Compound; Space group; Functional; Result
trigonal LaLi2NaP2; P-3m1, trigonal; DFT (r2SCAN); "cell volume (Z = 1) 114.4 Å³; volume per atom 19.07 Å³"
hexagonal Ti5Mg; P-6m2, hexagonal; MS-PBEl; "cell volume 109.0 Å³; number of formula units Z 1"
columbite TiO2; -; DFT (PBE); "cell volume 125.6 Å³; number of formula units Z 4"
zircon-type VBiO4; -; LDA+U; cell volume (Z = 4) 341.3 Å³
cubic Re2Nb3C; P4132, cubic; DFT (r2SCAN); "cell volume 358.1 Å³; number of atoms in the cell 24"
monoclinic Ga2Cu2STe3; C2, monoclinic; PET-OMat-S+D3(BJ) (machine-learned potential); "cell volume 392.6 Å³; number of formula units Z 2; volume per atom 24.54 Å³"
TlAc3O3; C2/m; r2SCAN+rVV10; "cell volume (Z = 4) 698.6 Å³; volume per atom 24.95 Å³"
tetragonal Zn2Pt3Mo; P4/mmm, tetragonal; r2SCAN-L; cell volume (6 atoms) 89.12 Å³
LuLiH2F2; R3m; SevenNet-l3i5+D3(BJ) (machine-learned potential); "cell volume (hexagonal axes, Z = 3) 231.9 Å³; volume per atom 12.88 Å³"
orthorhombic Co6Ir6MoNb3; Imm2, orthorhombic; PET-OMat-S (machine-learned potential); "cell volume 439.7 Å³; number of atoms in the cell 32"
tetragonal Ti2BiLiO6; P4/mmm, tetragonal; SevenNet-l3i5 (machine-learned potential); "cell volume 117.5 Å³; number of formula units Z 1"
monoclinic HfGe2SiO8; Pm, monoclinic; DFT (PBEsol); "cell volume 117.2 Å³; number of formula units Z 1"